Calculated properties

ZnPtF6 (R-3, No. 148) was studied in PET-OMat-S (machine-learned potential), where its unit cell volume (hexagonal axes, Z = 3) equals 317.5 Å³.
Within r2SCAN meta-GGA, Cs2LiCrH6 (P-3m1) is found to have a unit cell volume (10 atoms) of 169.9 Å³ and a volume per atom of 16.99 Å³.
Within r2SCAN meta-GGA, URu2Si2 (I4/mmm, No. 139) is found to have a unit cell volume (10 atoms) of 165.7 Å³.
Within revPBE+D3, Ga4AsP3 (P-43m) is found to have a unit cell volume of 172.1 Å³ and a number of formula units Z of 1.
SnPb4STe4 (R3m, No. 160) was studied in rev-vdW-DF2, where its unit cell volume (hexagonal axes, 30 atoms) equals 969.9 Å³.
TaNbO5 (Pmm2, No. 25) was studied in PET-OMat-S (machine-learned potential), where its unit cell volume equals 201.7 Å³ and its number of formula units Z equals 2.
Within r2SCAN meta-GGA, Sr2VN3 (C2/c, No. 15) is found to have a unit cell volume of 770.0 Å³, a number of formula units Z of 8 and a volume per atom of 16.04 Å³.
Nb2AuC (P-3m1, No. 164) was studied in r2SCAN meta-GGA, where its unit cell volume equals 120.8 Å³ and its number of atoms in the cell equals 8.
Within DFT (PBE), AlGaNSb (Pc, No. 7) is found to have a unit cell volume (Z = 4) of 298.7 Å³.
Within r2SCAN meta-GGA, Tl2La2Ti3O10 (I4/mmm, No. 139) is found to have a unit cell volume of 472.6 Å³, a number of atoms in the cell of 34 and a volume per atom of 13.90 Å³.
Within r2SCAN meta-GGA, Mo2N (dimolybdenum nitride) (P63/mmc, No. 194) is found to have a unit cell volume of 72.12 Å³, a number of atoms in the cell of 6 and a volume per atom of 12.02 Å³.
Within r2SCAN+U, Cu2V2O7 (copper pyrovanadate) (Fdd2, No. 43) is found to have a unit cell volume of 1124 Å³ and a number of formula units Z of 8.
Cs2MnSnTe4 (I-42m, No. 121) was studied in r2SCAN meta-GGA, where its unit cell volume equals 637.6 Å³ and its number of atoms in the cell equals 16.
Within DFT (PBEsol), BaFe2P2 (I4/mmm, No. 139) is found to have a unit cell volume (10 atoms) of 174.1 Å³.
Ba2Po5Te (P4/mmm, No. 123) was studied in r2SCAN meta-GGA, where its unit cell volume equals 334.7 Å³ and its number of atoms in the cell equals 8.
Within BLYP, Pd3Cu3Si2 (Pmmm) is found to have a unit cell volume of 114.0 Å³ and a number of atoms in the cell of 8.
fluorite-type lead dioxide was studied in HSE06 hybrid DFT, where its unit cell volume equals 146.3 Å³ and its number of atoms in the cell equals 12.
zinc-blende lithium bromide was studied in PBE+D3, where its unit cell volume (8 atoms) equals 194.6 Å³.
zinc-blende aluminum antimonide was studied in r2SCAN meta-GGA, where its unit cell volume (8 atoms) equals 235.3 Å³ and its volume per atom equals 29.42 Å³.
Ti2VO5 (C2/c, No. 15) was studied in HSE06 hybrid DFT, where its unit cell volume (Z = 4) equals 339.2 Å³.
Within r2SCAN+rVV10, Bi2SF4 (C2/m, No. 12) is found to have a unit cell volume (28 atoms) of 451.4 Å³.
WMoS4 (R3m, No. 160) was studied in PBE+D3(BJ), where its unit cell volume (hexagonal axes) equals 310.9 Å³, its number of formula units Z equals 3 and its volume per atom equals 17.27 Å³.
HfZrTi6Mn4 (I4/mmm, No. 139) was studied in r2SCAN meta-GGA, where its unit cell volume equals 368.4 Å³, its number of formula units Z equals 2 and its volume per atom equals 15.35 Å³.
A7 antimony was studied in PET-OMat-S (machine-learned potential), where its unit cell volume (hexagonal axes, 6 atoms) equals 192.2 Å³.
Within HSE06 hybrid DFT, Sc4Ta4Sn3Ge (I4mm) is found to have a unit cell volume of 499.5 Å³ and a number of atoms in the cell of 24.
Within r2SCAN meta-GGA, Pd3SnO8 (Pmn21, No. 31) is found to have a unit cell volume of 260.9 Å³ and a number of formula units Z of 2.
Within MACE-MPA-0 (machine-learned potential), MoMn3Te4 (P-43m, No. 215) is found to have a unit cell volume (Z = 1) of 220.7 Å³ and a volume per atom of 27.58 Å³.
Li2TeCl6 (P-31c) was studied in DFT-LDA, where its unit cell volume equals 378.4 Å³ and its number of formula units Z equals 2.
Within HSE06 hybrid DFT, K2SnH6 (Fm-3m, No. 225) is found to have a unit cell volume of 568.7 Å³, a number of atoms in the cell of 36 and a volume per atom of 15.80 Å³.
Within PET-OMat-S (machine-learned potential), In2Al2P3Sb (R3m) is found to have a unit cell volume (hexagonal axes) of 611.9 Å³ and a number of formula units Z of 3.
PdPtGe (Pm) was studied in r2SCAN meta-GGA, where its unit cell volume (Z = 3) equals 137.6 Å³.
CdSiSb2 (I-42d, No. 122) was studied in HSEsol, where its unit cell volume equals 469.1 Å³ and its number of atoms in the cell equals 16.